DFT results

| formula | space group | functional | result |
|---|---|---|---|
| AgNa2Br3 | Immm, No. 71 | r2SCAN+rVV10 | energy separation between the two highest valence bands 0.23 eV |
| Ag(100) contact to phosphorene monolayer | - | r2SCAN+rVV10 | work of adhesion W_adh for rigid separation 0.945 J m⁻²; vertical distance between the monolayer and the surface 2.57 Å; contact work function 4.30 eV; shift of the vacuum level caused by the 2D overlayer 0.186 eV |